Simulation summary

WC gives La4AuAg2Ga [R-3m] a density of states within about 0.2 eV of the Fermi energy of 0.974 states/eV per atom. PBEsol gives Cu<sub>2</sub>HgSnS<sub>3</sub>Te [Cm, monoclinic] (remark: doubtful: the average over energy may be far from the value at the Fermi level itself, and can even change the other way) a density of states within about 0.2 eV of the Fermi energy of 0.069 states/eV per atom. TASK predicts that In<sub>2</sub>B<sub>2</sub>AsP<sub>3</sub> [P3m1, trigonal] has a density of states within about 0.2 eV of the Fermi energy of 0.259 states/eV per atom. PBEsol gives TiNbVBi [I4/mmm] (-0.5% biaxial strain in the (100) plane) a density of states within about 0.2 eV of the Fermi energy of 0.755 states/eV per atom, a strain energy of 0.709 meV per atom and a direction-averaged in-plane stress σ<sub>ip</sub> (positive for tension) of -1.231 GPa. mBEEF predicts that GdCuGa<sub>3</sub> [I4mm, tetragonal] has a density of states within about 0.2 eV of the Fermi energy of 0.248 states/eV per atom, a DOS spin polarization near E<sub>F</sub> of -16.71 % and a maximum site-projected spin moment of 6.914 μ_B. rSCAN predicts that OsRhPtNi [Pmmm, orthorhombic] has a density of states within about 0.2 eV of the Fermi energy of 1.374 states/eV per atom and a mean carrier speed at the Fermi energy of 3.274 10⁵ m/s. PBEsol predicts that LuNi [Pm-3m, cubic] (using the ScNi cell parameters) has a density of states within about 0.2 eV of the Fermi energy of 0.564 states/eV per atom, a mean carrier speed at the Fermi energy of 6.956 10⁵ m/s, a maximum site-projected spin moment of 0.000 μ_B, an intraband plasma frequency ω<sub>p</sub> (isotropic average) of 6.843 eV and a (ρλ)_avg over directions of 7.257 10⁻¹⁶ Ω m². SOGGA gives Fe<sub>2</sub>PtAl<sub>3</sub> [P4/mmm, tetragonal] (-1% [100] uniaxial strain) a density of states within about 0.2 eV of the Fermi energy of 0.719 states/eV per atom, a DOS spin polarization near E<sub>F</sub> of -43.08 %, a maximum site-projected spin moment of 0.291 μ_B, a strain energy of 0.440 meV per atom and an axial stress under uniaxial loading (tensile positive) of -1.150 GPa. WC predicts that L12 TaRh<sub>3</sub> [Pm-3m, cubic] (+1.2% [001] uniaxial strain) has a density of states within about 0.2 eV of the Fermi energy of 0.537 states/eV per atom and a mean carrier speed at the Fermi energy of 5.248 10⁵ m/s. N12 predicts that the Ti<sub>2</sub>BN (100) surface [Cmcm, orthorhombic] (film 7.8 angstroms in thickness) has a density of states within about 0.2 eV of the Fermi energy of 0.552 states/eV per atom. PBEsol predicts that Zn<sub>2</sub>VSe<sub>4</sub> [I-4, tetragonal] has a density of states within about 0.2 eV of the Fermi energy of 0.406 states/eV per atom, a DOS spin polarization near E<sub>F</sub> of 99.71 % and a maximum site-projected spin moment of 1.064 μ_B. PBEsol predicts that ScNi<sub>2</sub> [Fd-3m, cubic] (under an applied pressure of 5 GPa) has a density of states within about 0.2 eV of the Fermi energy of 0.681 states/eV per atom. PBEsol gives the Pd<sub>5</sub>Au<sub>2</sub>Sb (100) surface [I4/mmm, tetragonal] (film 6.1 angstroms in thickness) a density of states within about 0.2 eV of the Fermi energy of 0.602 states/eV per atom. r2SCAN predicts that Hg2GeSiAs4 [I-42m] has a density of states within about 0.2 eV of the Fermi energy of 0.154 states/eV per atom. OFR2 predicts that BaCu<sub>2</sub>BP [I4mm, tetragonal] (using the BaIr<sub>2</sub>BP cell parameters) has a density of states within about 0.2 eV of the Fermi energy of 0.447 states/eV per atom. HSE06 gives the Ca<sub>2</sub>Mg<sub>3</sub>Zn (10-10) surface [P6<sub>3</sub>/mmc, hexagonal] (film 15.9 angstroms in thickness) a density of states within about 0.2 eV of the Fermi energy of 0.533 states/eV per atom. MS1 predicts that Fe2Si [P-3m1] (+0.5% biaxial strain in the (0001) plane) (remark: doubtful) has a density of states within about 0.2 eV of the Fermi energy of 0.255 states/eV per atom, a DOS spin polarization near E<sub>F</sub> of 96.58 % and a maximum site-projected spin moment of 2.665 μ_B. r2SCAN gives Ca<sub>2</sub>N<sub>2</sub>Cl [C2/c, monoclinic] a density of states within about 0.2 eV of the Fermi energy of 0.315 states/eV per atom, a G<sub>H</sub> of 31.40 GPa, a Hill-averaged Young's modulus of 79.42 GPa, a VRH Poisson's ratio of 0.265, a longitudinal wave speed c<sub>L</sub> in a polycrystal of 5.896 km/s and a speed of sound (shear waves, polycrystal) of 3.335 km/s. WC gives TiPdNiSn [F-43m, cubic] a density of states within about 0.2 eV of the Fermi energy of 0.643 states/eV per atom and a mean carrier speed at the Fermi energy of 3.150 10⁵ m/s. SOGGA predicts that MnCo [Pmma, orthorhombic] has a density of states within about 0.2 eV of the Fermi energy of 0.971 states/eV per atom and a mean carrier speed at the Fermi energy of 2.795 10⁵ m/s. BLYP predicts that PtPdIn [C2/m, monoclinic] has a density of states within about 0.2 eV of the Fermi energy of 0.312 states/eV per atom. vdW-DF-cx predicts that MoReS4 [P-6m2] (remark: doubtful: the average over energy may be far from the value at the Fermi level itself, and can even change the other way) has a density of states within about 0.2 eV of the Fermi energy of 0.566 states/eV per atom. r2SCAN gives Ti<sub>2</sub>V<sub>2</sub>C<sub>3</sub>N [Cmmm, orthorhombic] a density of states within about 0.2 eV of the Fermi energy of 0.420 states/eV per atom. r²SCAN+SOC gives Au<sub>2</sub>GeSb [R-3m, rhombohedral] a density of states within about 0.2 eV of the Fermi energy of 0.432 states/eV per atom and a mean carrier speed at the Fermi energy of 10.40 10⁵ m/s.